Computed values

Ni6GaGe [Fm-3m]
functional: r2SCAN + SOC
Ni orbital moment for magnetization along the a axis: 0.014 μB

LaUPu2O8 [Pmmm]
functional: r2SCAN meta-GGA
NN U–O separation: 2.18 Å
NN Pu–O separation: 2.29 Å
NN La–O separation: 2.45 Å

TlZrPS5 [P-1]
functional: r2SCAN+rVV10 shifted to the HSE06 gap
static index of refraction (electronic only): 2.45
electronic part of the relative permittivity (εel): 6.00
refractive index at a wavelength of 589 nm: 2.63
Δn (long-wavelength limit): 0.140
refractive-index anisotropy at 589 nm: 0.206
E_onset (direct absorption, α = 1/μm): 2.79 eV

tantalum diboride (10-11) (P6/mmm) grown on Cu3Al(021) (Pmmn)
functional: r2SCAN+rVV10
work per unit area to separate the interface into two free surfaces: 2.82 J/m2
shortest nearest-neighbor distance across the interface: 2.10 Å
ΔΦ (TaB2 relative to Cu3Al): -0.31 eV